Simulation summary

Q: What does r2SCAN with spin–orbit coupling give for wurtz-stannite Ag2CdSiS4?
A: The thermoelectric power of the undoped crystal parallel to the a axis at 900 K is -425 μV K⁻¹, the Seebeck coefficient S_b of the undoped material at 900 K is -706 μV K⁻¹ and the Seebeck coefficient S_c of the undoped material at 900 K is -769 μV K⁻¹.

Task: estimate the HSE06 with spin–orbit coupling result for CuAlTeS in I212121.
Answer: undoped Seebeck coefficient at 900 K -456 μV K⁻¹

Q: What does r2SCAN with spin–orbit coupling give for AgCuCdSiS4 in #82 (remark: The undoped crystal's own electrons and holes change the coefficient by 10 μV/K or more up to 10¹⁸ per cm³ at 900 K, and the second set's often at heavier doping and lower temperature too. Those values hang on the gap, and on giving electrons and holes the same relaxation time. r2SCAN usually makes a gap too narrow. HSE06 gives these bands a gap of 2.10 eV)?
A: The thermoelectric power of the undoped crystal parallel to the a axis at 900 K is -543 μV K⁻¹ and the Seebeck coefficient S_c of the undoped material at 900 K is -570 μV K⁻¹.

Q: What does r2SCAN with spin–orbit coupling give for CaCuAsO4 in #74?
A: The undoped Seebeck coefficient at 900 K is -456 μV K⁻¹.

Q: What does HSE06 with spin–orbit coupling give for Ag5AsSe4 in #1?
A: The undoped Seebeck coefficient at 900 K is -442 μV K⁻¹.

Q: What does HSE06 with spin–orbit coupling give for the bismuth copper sulfide Bi5CuS8 in #5?
A: The S (undoped, highest-σ direction, 300 K) is -462 μV K⁻¹, the S (undoped, highest-σ direction, 600 K) is -254 μV K⁻¹, the S (undoped, highest-σ direction, 900 K) is -183 μV K⁻¹, the zero-doping Seebeck coefficient at room temperature in the second most conductive principal direction is -37 μV K⁻¹, the zero-doping Seebeck coefficient at 600 K in the second most conductive principal direction is -11 μV K⁻¹ and the zero-doping Seebeck coefficient at 900 K in the second most conductive principal direction is -2 μV K⁻¹.

Q: What does r2SCAN with spin–orbit coupling give for the indium tin selenide InSnSe3 in #2 (remark: The undoped crystal's own electrons and holes change the coefficient by 10 μV/K or more up to 10²¹ per cm³ at 300 K, up to 10²¹ at 600 K and up to 10²¹ at 900 K, and the second set's often at heavier doping and lower temperature too. Those values, of which some even have their sign reversed, hang on the overlap, and on giving electrons and holes the same relaxation time. r2SCAN can close a real gap. HSE06 gives these bands no gap)?
A: The S (undoped, highest-σ direction, 300 K) is -2 μV K⁻¹, the S (undoped, highest-σ direction, 600 K) is -3 μV K⁻¹, the S (undoped, highest-σ direction, 900 K) is -5 μV K⁻¹, the zero-doping Seebeck coefficient at room temperature in the second most conductive principal direction is 6 μV K⁻¹, the zero-doping Seebeck coefficient at 600 K in the second most conductive principal direction is 12 μV K⁻¹ and the zero-doping Seebeck coefficient at 900 K in the second most conductive principal direction is 20 μV K⁻¹.

Task: estimate the HSE06 with spin–orbit coupling result for cobalt phosphosulfide in #61.
Answer: thermoelectric power of the undoped crystal parallel to the a axis at 900 K 449 μV K⁻¹, Seebeck coefficient S_b of the undoped material at 900 K 618 μV K⁻¹ and Seebeck coefficient S_c of the undoped material at 900 K 442 μV K⁻¹

Task: estimate the r2SCAN with spin–orbit coupling result for the copper magnesium indium selenide CuMg2InSe4 in #8 (remark: The undoped crystal's own electrons and holes change the coefficient by 10 μV/K or more up to 10¹⁸ per cm³ at 300 K, up to 10¹⁹ at 600 K and up to 10²⁰ at 900 K, and the second set's often at heavier doping and lower temperature too. Those values, of which some even have their sign reversed, hang on the gap, and on giving electrons and holes the same relaxation time. r2SCAN usually makes a gap too narrow. HSE06 gives these bands a gap of 1.02 eV).
Answer: undoped Seebeck coefficient at room temperature -292 μV K⁻¹, undoped Seebeck coefficient at 600 K -155 μV K⁻¹ and undoped Seebeck coefficient at 900 K -120 μV K⁻¹

Q: What does r2SCAN with spin–orbit coupling give for the lanthanum magnesium antimonide LaMg3Sb3 in #148 (remark: The undoped crystal's own electrons and holes change the coefficient by 10 μV/K or more up to 10¹⁸ per cm³ at 900 K, and the second set's often at heavier doping and lower temperature too. Those values hang on the gap, and on giving electrons and holes the same relaxation time. r2SCAN usually makes a gap too narrow. HSE06 gives these bands a gap of 0.97 eV)?
A: The undoped Seebeck coefficient at 600 K is 93 μV K⁻¹ and the undoped Seebeck coefficient at 900 K is 56 μV K⁻¹.

Q: What does HSE06 with spin–orbit coupling give for CaB2C2 in #140?
A: The undoped Seebeck coefficient at 600 K is 52 μV K⁻¹ and the undoped Seebeck coefficient at 900 K is 27 μV K⁻¹.

Task: estimate the r2SCAN with spin–orbit coupling result for YPSe3S in #2.
Answer: undoped Seebeck coefficient at 900 K -291 μV K⁻¹

Task: estimate the r2SCAN with spin–orbit coupling result for magnesium boron nitride in #123 (remark: The undoped crystal's own electrons and holes change the coefficient by 10 μV/K or more up to 10¹⁸ per cm³ at 600 K and up to 10¹⁹ at 900 K, and the second set's often at heavier doping and lower temperature too. Those values, of which some even have their sign reversed, hang on the gap, and on giving electrons and holes the same relaxation time. r2SCAN usually makes a gap too narrow. HSE06 gives these bands a gap of 1.26 eV).
Answer: undoped Seebeck coefficient at 600 K -190 μV K⁻¹ and undoped Seebeck coefficient at 900 K -102 μV K⁻¹

Q: What does r2SCAN with spin–orbit coupling give for SmSF in #129?
A: The undoped Seebeck coefficient at 900 K is -426 μV K⁻¹.

Task: estimate the r2SCAN with spin–orbit coupling result for the zirconium titanium nickel antimonide ZrTi2Ni4Sb4 in #121 (remark: The undoped crystal's own electrons and holes change the coefficient by 10 μV/K or more up to 10¹⁸ per cm³ at 600 K and up to 10¹⁹ at 900 K, and the second set's often at heavier doping and lower temperature too. Those values, of which some even have their sign reversed, hang on the gap, and on giving electrons and holes the same relaxation time. HSE06 gives these bands a gap of 0.92 eV).
Answer: thermoelectric power of the undoped crystal parallel to the a axis at 600 K 99 μV K⁻¹, thermoelectric power of the undoped crystal parallel to the a axis at 900 K -38 μV K⁻¹, Seebeck coefficient S_c of the undoped material at 600 K -362 μV K⁻¹ and Seebeck coefficient S_c of the undoped material at 900 K -273 μV K⁻¹

Task: estimate the HSE06 with spin–orbit coupling result for chromium dinitride in #187.
Answer: thermoelectric power of the undoped crystal parallel to the a axis at room temperature 69 μV K⁻¹, thermoelectric power of the undoped crystal parallel to the a axis at 600 K 26 μV K⁻¹, thermoelectric power of the undoped crystal parallel to the a axis at 900 K 7 μV K⁻¹, Seebeck coefficient S_c of the undoped material at room temperature 345 μV K⁻¹, Seebeck coefficient S_c of the undoped material at 600 K 232 μV K⁻¹ and Seebeck coefficient S_c of the undoped material at 900 K 204 μV K⁻¹

Q: What does r2SCAN with spin–orbit coupling give for Ag2In2Te3S in #5 (remark: The undoped crystal's own electrons and holes change the coefficient by 10 μV/K or more up to 10¹⁸ per cm³ at 600 K and up to 10¹⁹ at 900 K, and the second set's often at heavier doping and lower temperature too. Those values, of which some even have their sign reversed, hang on the gap, and on giving electrons and holes the same relaxation time. r2SCAN usually makes a gap too narrow. HSE06 gives these bands a gap of 0.94 eV)?
A: The S (undoped, highest-σ direction, 300 K) is -464 μV K⁻¹, the S (undoped, highest-σ direction, 600 K) is -290 μV K⁻¹, the S (undoped, highest-σ direction, 900 K) is -208 μV K⁻¹, the zero-doping Seebeck coefficient at room temperature in the second most conductive principal direction is -702 μV K⁻¹, the zero-doping Seebeck coefficient at 600 K in the second most conductive principal direction is -347 μV K⁻¹ and the zero-doping Seebeck coefficient at 900 K in the second most conductive principal direction is -233 μV K⁻¹.

Task: estimate the HSE06 with spin–orbit coupling result for ThSiS in #139.
Answer: thermoelectric power of the undoped crystal parallel to the a axis at 900 K 58 μV K⁻¹, Seebeck coefficient S_c of the undoped material at 600 K -11 μV K⁻¹ and Seebeck coefficient S_c of the undoped material at 900 K -22 μV K⁻¹

Task: estimate the r2SCAN with spin–orbit coupling result for Ba3Zn2As4 in C2/m (remark: The undoped crystal's own electrons and holes change the coefficient by 10 μV/K or more up to 10²⁰ per cm³ at 300 K, up to 10²⁰ at 600 K and up to 10²⁰ at 900 K, and the second set's often at heavier doping and lower temperature too. Those values, of which some even have their sign reversed, hang on the overlap, and on giving electrons and holes the same relaxation time. r2SCAN can close a real gap. HSE06 gives these bands no gap).
Answer: undoped Seebeck coefficient at room temperature -9 μV K⁻¹, undoped Seebeck coefficient at 600 K -11 μV K⁻¹ and undoped Seebeck coefficient at 900 K -16 μV K⁻¹

Task: estimate the HSE06 with spin–orbit coupling result for the hafnium zirconium platinum antimonide Hf2ZrPt4Sb4 in #121.
Answer: undoped Seebeck coefficient at 900 K 1 μV K⁻¹